Crystal & Space group & Method & Magnetic moment per atom [Bohr magnetons per atom] \\
\hline
ReIr₄Be₄Si & R3m, no. 160 & r2SCAN & 0.00 \\
Ba₂PbHfO₆ & R3̄, no. 148 & PBEsol & 0.00 \\
SrCaAu₂Bi & Amm2, no. 38 & r2SCAN & 0.00 \\
Th₂N₂S & P3̄m1, no. 164 & HSE06 & 0.00 \\
Ag2CdGeO4 & Pmn21 & r²SCAN+rVV10 & 0.00 \\
Li2Sb & Fm-3m & r2SCAN & 0.00 \\
Cs₃As₅O₉ & P31m, no. 157 & r2SCAN & 0.00 \\
FeTi₂VO₇ & P1̄, no. 2 & r²SCAN+U & 0.27 \\
LiBeSi & P4/nmm & r2SCAN & 0.00 \\
Ag₂BiTeI₃ & Amm2, no. 38 & r²SCAN+rVV10 & 0.00 \\
PtAlSi & F-43m & PBE & 0.00 \\
Cs3Na2SiAs3 & C2/m & PBE & 0.00 \\
K₂TiF₆ & P3̄m1, no. 164 & r²SCAN+U & 0.00 \\
Li₂ThCl₆ & P3̄1m, no. 162 & r²SCAN+rVV10 & 0.00 \\
Mg₃Hg₂Ga & Pmma, no. 51 & r2SCAN & 0.00 \\
Y(NH2)Te & Pnma & r²SCAN+rVV10 & 0.00 \\
Cs₃Au₅Te₄ & C2/m, no. 12 & r²SCAN+rVV10 & 0.00 \\
MnFeRh₂ & Fm3̄m, no. 225 & r2SCAN & 2.27 \\
orthorhombic Ag₂CrO₄ & - & r2SCAN & 0.00 \\
MnSnF₄ & I4₁md, no. 109 & r²SCAN+U+rVV10 & 0.00 \\
NaPdGe & P4/nmm, no. 129 & r²SCAN+rVV10 & 0.00 \\
Th₂ZnSi₃ & Imm2, no. 44 & r2SCAN & 0.00 \\
LiIn & Pm3̄m, no. 221 & PBEsol & 0.00 \\
ordered InSb₀.₂₅P₀.₇₅ & P4̄m2, no. 115 & r2SCAN & 0.00 \\